Calculated properties

- CaV$_3$O$_7$ [Pnma]: r2SCAN+U maximum on-site magnetic moment 0.71 μ_B, magnetisation μ$_{0M}$ 0.00 T, magnetic energy difference ΔE = E$_{other}$ − E$_{FM}$ (lowest-energy other order) -1 meV per magnetic atom
- NpAsSe [P21/m]: DFT-r2SCAN ρ 9.15 g/cc, decomposition energy ΔE$_d$ (compound minus competing phases) -100 meV/atom, cohesion energy 4.76 eV/atom, DOS(E$_F$) 0.06 per eV per atom
- Hf$_2$Zr$_2$B$_2$Cl$_3$ [P$\bar{3}$m1]: r2SCAN+rVV10 theoretical energy gap 0.00 eV
- Ra$_2$SrP$_2$ [P$\bar{3}$m1]: HSEsol net magnetic moment μ 0.00 μB per atom